Calculated properties

In3Rh2Ru (I4/mmm, #139), I4/mmm ordering, 56% unlike pairs
functional: DFT (r2SCAN)
energy per atom referenced to the P4/mmm atomic arrangement: -10.60 meV per atom